Computed values

Bi$_4$AsTe$_4$I (C2/m, No. 12) | PBE | volume of the unit cell (Z = 2): 716.3 Å³ | volume per atom: 35.82 Å³
rock-salt lanthanum arsenide | PBE+D3(BJ) | volume of the unit cell: 230.9 Å³ | number of atoms in the cell: 8 | volume per atom: 28.87 Å³
Sn$_3$N$_4$ (tin(IV) nitride) (P31c, No. 159) | SevenNet-l3i5 (machine-learned potential) | volume of the unit cell (28 atoms): 490.8 Å³ | volume per atom: 17.53 Å³
Pt$_4$AlGa$_3$Ge$_4$ (P$\bar{4}$3m, No. 215) | PET-OMat-S (machine-learned potential) | volume of the unit cell: 218.8 Å³ | number of atoms in the cell: 12
GaYSb$_2$ (P3m1, No. 156) | LDA | volume of the unit cell (4 atoms): 132.9 Å³
Pb$_2$SnHfO$_6$ (R3m, No. 160) | PBE | volume of the unit cell (hexagonal axes): 433.7 Å³ | number of formula units Z: 3 | volume per atom: 14.46 Å³
Zr$_5$GaCd$_2$ (I4/mcm, No. 140) | PBEsol | volume of the unit cell: 659.0 Å³ | number of atoms in the cell: 32 | volume per atom: 20.60 Å³
Sc$_2$BN$_3$ (I4/mmm, No. 139) | WC | volume of the unit cell (Z = 2): 123.5 Å³ | volume per atom: 10.29 Å³
SrSi4O9 (C2) | r²SCAN | volume of the unit cell (56 atoms): 798.0 Å³
Li$_8$GeO$_6$ (P6$_3$cm, No. 185) | LDA | volume of the unit cell: 263.9 Å³ | number of formula units Z: 2
CdGePAs (R3m, No. 160) | r²SCAN | volume of the unit cell (hexagonal axes, 12 atoms): 294.3 Å³
Zr$_2$InH$_2$ (I4/mmm, No. 139) | r²SCAN | volume of the unit cell (10 atoms): 141.9 Å³ | volume per atom: 14.19 Å³
B$_3$PAs$_2$ (Imm2, No. 44) | r²SCAN | volume of the unit cell (12 atoms): 155.7 Å³ | volume per atom: 12.98 Å³
LuTi$_2$Al$_4$ (I4/mmm, No. 139) | PET-OMAD-S (machine-learned potential) | volume of the unit cell (14 atoms): 245.4 Å³
Al2In4P2As3Sb (P1) | r2SCAN+D4 | volume of the unit cell: 314.6 Å³ | number of atoms in the cell: 12
L12 ScPt3 (Pm-3m) | MACE-MPA-0 (a learned potential that was trained on PBE), at its own relaxed structure and not DFT's | volume of the unit cell (4 atoms): 65.00 Å³